Calculated properties

| formula | space group | theory | result |
|---|---|---|---|
| Cl4 Cs2 O2 Ru1 | I4/mmm, No. 139 | r2SCAN | volume of the unit cell 527.0 Å³; number of atoms in the cell 18 |
| Ir1 Rh3 | I4/mmm, No. 139 | optB88-vdW | cell volume (8 atoms) 113.5 Å³ |
| In3 Zr4 | P6/mmm, No. 191 | WC | volume of the unit cell 152.2 Å³; number of atoms in the cell 7 |
| Ba1 O2 Pb1 | Pma2, No. 28 | MACE-MPA-0 (machine-learned potential) | unit-cell volume 168.3 Å³; number of formula units Z 2 |
| Bi1 Cl5 Li1 Tl1 | C2/c, No. 15 | r²SCAN+rVV10 | unit cell volume (32 atoms) 927.0 Å³ |
| Bi1 Li3 Nb2 O9 | P$\bar{3}$m1, No. 164 | optB88-vdW | conventional cell volume 198.7 Å³; number of atoms in the cell 15 |
| Be2Zn3Se5 | R3m | MACE-MPA-0 (machine-learned potential) | unit-cell volume (hexagonal axes) 638.3 Å³; number of atoms in the cell 30 |
| ilmenite-type manganese metastannate | - | SevenNet-0 (machine-learned potential) | unit cell volume (hexagonal axes, Z = 6) 378.4 Å³; volume per atom 12.61 Å³ |
| Al5 As1 Ga1 P5 | P1, No. 1 | PET-OMAD-S+D3(BJ) (machine-learned potential) | unit-cell volume (12 atoms) 243.0 Å³ |
| Pb2 Pt3 Si1 Ti3 | P3m1, No. 156 | PET-OMat-S (machine-learned potential) | conventional cell volume (Z = 1) 178.2 Å³ |
| Hg1 In2 S2 Se2 | F$\bar{4}$3m, No. 216 | r²SCAN+rVV10 | cell volume V 1390 Å³; number of atoms in the cell 56 |
| Al1 Ga1 O3 | C2/c, No. 15 | PBEsol | volume of the unit cell (Z = 8) 393.8 Å³ |
| diindium tritelluride | P3m1, No. 156 | rVV10 | unit cell volume (5 atoms) 193.5 Å³ |
| Mo1 Ta3 | I4/mmm, No. 139 | r2SCAN | volume of the conventional unit cell 277.1 Å³; number of formula units Z 4 |
| Sr5PbSe6 | C2/m | r²SCAN+rVV10 | volume of the unit cell 725.3 Å³; number of formula units Z 2 |
| NaLiS | F-43m | r2SCAN | unit cell volume 233.2 Å³; number of formula units Z 4; volume per atom 19.43 Å³ |